We ran r²SCAN with HSE06 band edges on TaIr deposited on AlGaN2(000-1) (remark: this method failed its lab check) and found that its electron barrier height is 1.62 eV and its hole barrier height is 2.56 eV.

When a Ti2AlN(0001) contact to orthorhombic BiVO4(001) is calculated with r²SCAN+rVV10 with HSE06 band edges (remark: this method failed a lab check: a barrier's change between two metals on one substrate), the electron barrier height is 0.570 eV and the hole barrier height is 2.98 eV.

When a Nb5B6(010) contact to Ca4Sb2O(001) is calculated with r²SCAN+rVV10 with HSE06 band edges (remark: this method failed a lab check: a barrier's change between two metals on one substrate), the electron barrier height is -0.158 eV and the hole barrier height is 1.52 eV.

We ran r²SCAN+rVV10 with HSE06 band edges on an YSb(100) contact to cubic ZrO2(111) (remark: this method failed a lab check: a barrier's change between two metals on one substrate) and found that its electron barrier height is 0.795 eV and its hole barrier height is 4.20 eV.

When MoB deposited on Ge(110) is calculated with r²SCAN with HSE06 band edges (remark: this method failed its lab check), the electron barrier height is 0.45 eV and the hole barrier height is 0.20 eV.

We ran r²SCAN with HSE06 band edges on VSi2 deposited on Si(100), with Pd segregation (remark: this method failed its lab check) and found that its electron barrier height is 0.66 eV and its hole barrier height is 0.46 eV.

When Mo deposited on Ga2AsSb(001) is calculated with r²SCAN with HSE06 band edges (remark: this method failed a lab check: a barrier's change between two contacts on one III–V crystal; this method failed a lab check: a barrier's change between two nitrides or other such compounds on Si or Ge), the electron barrier height is 0.22 eV and the hole barrier height is 0.19 eV.

We ran r²SCAN+rVV10 with HSE06 band edges on a Ti(10-10) contact to InSbS3(001) (remark: this method failed a lab check: a barrier's change between two metals on one substrate) and found that its electron barrier height is 0.181 eV and its hole barrier height is 1.97 eV.